First-principles data

* Sr3CaSe8 (space group P2), +2.4% uniaxial strain along [001]: PBEsol calculated bandgap energy 0.37 eV
* Ba2YBiO6 (barium yttrium bismuth oxide) (space group R-3): r2SCAN ε(0) 23.6
* Hf2TiB2 (hafnium titanium boride) (space group Immm): r2SCAN enthalpy of formation -0.60 eV atom⁻¹
* Li4RaSb2 (lithium radium antimonide) (space group R-3m), (0001) in-plane biaxial strain of +1%, no out-of-plane cell relaxation: HSE06 calculated E_g (direct) 1.598 eV, strain energy 1.289 meV per atom, mean in-plane stress σ_∥ (positive = tensile) 0.790 GPa
* NaCl-type SrO, sheared by +2.4% between the [001] and [110] axes: r2SCAN lowest zone-center optical phonon frequency (negative if imaginary) 215.6 cm⁻¹
* Ba3Ga2O6 (barium gallium oxide) (space group I4/mmm), cell parameters taken from Ba3In2O6: LDA calculated bandgap energy 0.49 eV
* Ba2Mg2Sb2O (space group P63/mmc): HSE06 calculated bandgap energy 1.39 eV
* Mg-Ag-Ga compound Mg3Ag3Ga8 (space group Immm): r2SCAN cell volume per atom 18.0 Å³ per atom
* InSbS4(010) surface (space group Imma), terminated by half a plane of SbS2 over S: r2SCAN shift of the outer Sb atoms toward the vacuum, relative to the slab midplane 0.29 Å
* Ba6As2NBr3 (space group C2/m): r2SCAN+rVV10 formation energy relative to the convex hull 32 meV per atom, cohesion energy 4.12 eV atom⁻¹, ρ 4.86 g/cm3
* Ni3In2Te2 (space group C2/m), +0.5% biaxial strain in the (100) plane: r2SCAN unit-cell edge length a 12.25 Å, cell parameter along the b axis 3.972 Å, unit-cell parameter c 6.442 Å, ρ 8.044 g/cm3, average nearest-neighbor distance 2.549 Å, minimum first-shell distance around In 2.667 Å
* C15H14N2 (space group Fdd2): r2SCAN+rVV10 VB1–VB2 splitting 0.00 eV
* Li2CsTeI (space group I4mm): r2SCAN+rVV10 cesium 5p occupation number per atom 6.0, centre of gravity of the occupied Cs 5p states with respect to the top of the valence band -8.15 eV, tellurium 5s occupation number per atom 1.8, centre of gravity of the occupied Te 5s states with respect to the top of the valence band -9.19 eV, tellurium 5p occupation number per atom 5.4, centre of gravity of the occupied Te 5p states with respect to the top of the valence band -0.57 eV
* SrCaN (strontium calcium nitride) (space group P21/m): r2SCAN+rVV10 Bader partial charge averaged over Sr sites 0.88 e, Bader partial charge averaged over Ca sites 1.16 e, Bader partial charge averaged over N sites -2.04 e
* Nb5O12F (space group Pmma): r2SCAN calculated lowest direct bandgap 2.87 eV
* Pd5Al2 (space group Pnma): r2SCAN average Bader volume per Pd atom 17.7 Å³, average Bader volume per Al atom 6.2 Å³
* SrSnV2O8 (strontium tin vanadium oxide) (space group C2/c): r2SCAN m*_h,b 1.6 mₑ, m* of holes at 10° from the normal to (001) 8.1 mₑ, hole effective mass at 10° from the a axis 17 mₑ
* C10H10O7 (space group P-1): r2SCAN+rVV10 NN H–O separation 0.98 Å, NN C–H separation 1.08 Å, NN C–O separation 1.22 Å, shortest C–C distance 1.39 Å
* Y2Cu(SO4)2(TeO3)2 (space group P-1): r2SCAN and HSE06 electronic contribution to the dielectric constant 3.29, ε_ion 5.98, refractive index 1.82, n_max − n_min 0.115, sub-gap reflectivity R 0.084, electronic part of the polarisability (α_el) 29.0 Å³ per formula unit
* LaTiB4 (lanthanum titanium boride) (space group P6/mmm): r2SCAN Drude plasma frequency 4.99 eV, v_F,rms 5.75 ×10⁵ m/s, figure of merit ρ_0λ 11.9 ×10⁻¹⁶ Ω m², lowest free-carrier plasma energy 3.27 eV, largest principal value of ω_p 5.66 eV, resistivity scaling figure of merit ρλ for the best axis 9.46 ×10⁻¹⁶ Ω m²
* Pm-3m FeNi3(100) on Fd-3m MgSc2S4(100): r2SCAN+rVV10 with HSE06 band edges (remark: this method failed a lab check: a barrier's change between two metals on one substrate) n-type SBH 0.26 eV, p-type SBH 2.35 eV
* AmZn5 (space group P6/mmm): r2SCAN americium 6d occupation number per atom 3.2, centroid of the occupied Am 6d PDOS (E_F = 0) -2.75 eV, americium 5f occupation number per atom 6.8, centroid of the occupied Am 5f PDOS (E_F = 0) -0.60 eV, zinc 3d occupation number per atom 10, centroid of the occupied Zn 3d PDOS (E_F = 0) -7.63 eV
* Mg-Ag-In compound Mg4AgIn5 (space group P4/mmm), (110)-oriented surface, slab thickness = 6.8 Å: r2SCAN average nearest-neighbor distance 3.068 Å, film thickness t from the outermost nuclear positions 4.755 Å, shortest interatomic distance d_min 2.902 Å
* NiAl2O4 (space group Cm): r2SCAN+U formation energy relative to the convex hull 36 meV per atom, ρ 4.48 g/cm3 [experimental value: NiAl2O4 (spinel, Fd-3m): density = 4.52 g/cm³ (X-ray density)]
* Nd2(HPO3)3·H2O (space group P21/c): r2SCAN shifted to the HSE06 gap index of refraction for b-polarized light (589 nm) 1.67, n(589 nm) at 4° from c 1.68, refractive index at 589 nm for light polarized almost perpendicular to the bc plane 1.71
* RbAgC2 (rubidium silver carbide) (space group P4/mmm): rMS-RPBEl cell volume per atom 29.6 Å³ per atom
* amorphous Hf0.69Sc0.31O1.27N0.38: r2SCAN+rVV10 (remark: a learned potential made the glass) harmonic heat capacity at 100 K 0.127 kJ/(kg K), harmonic heat capacity at 150 K 0.191 kJ/(kg K), harmonic heat capacity at 200 K 0.242 kJ/(kg K), harmonic heat capacity at 250 K 0.281 kJ/(kg K), harmonic heat capacity at 300 K 0.308 kJ/(kg K), harmonic heat capacity at 400 K 0.344 kJ/(kg K)
* As2Te3 (space group P-1): HSE06+D3(BJ) calculated maximum bandgap in the neighbourhood of the Fermi energy 0.552 eV, calculated HOMO-LUMO energy gap ΔE_HL 0.552 eV [experimental value: As2Te3 (monoclinic, C2/m): band gap = 1.0 eV (0 K)]
* Pm-3m SrTl(110) on P-4m2 InGaP2(100) [zincblende (110)], fit 3: r2SCAN+rVV10 with HSE06 band edges (remark: this method failed a lab check: a barrier's change between two metals on one substrate) n-type SBH 1.07 eV, p-type SBH 0.708 eV
* Cd4SeS3 (space group R3m), S_Cd center, 3a site (0, 0, 0.5), most favorable growth conditions for the defect: r2SCAN+rVV10 with HSE06 band edges (remark: further charges may be stable) formation energy E_f of the defect with charge +2 for a Fermi level at the top of the valence band 2.05 eV, formation energy E_f of the defect with charge +1 for a Fermi level at the top of the valence band 1.88 eV, formation energy E_f of the defect with charge 0 for a Fermi level at the top of the valence band 2.27 eV, formation energy E_f of the defect with charge -1 for a Fermi level at the top of the valence band 3.63 eV, formation energy E_f of the defect with charge -2 for a Fermi level at the top of the valence band 5.28 eV
* quartz (SiO2) (space group P3221), N_O-C_Si pair: HSE06 (remark: some electrons of C_Si(-2) may be the host's own; the host may rearrange around C_Si(-2)) complex binding energy (isolated defects minus complex) for Fermi energy at the conduction band edge 0.30 eV
* Ni-Rh-Cu-Ga compound NiRh4CuGa2 (space group P4/mmm): r2SCAN C11 363 GPa, C12 108 GPa, C13 185 GPa, C33 285 GPa, C44 127 GPa, C66 50.3 GPa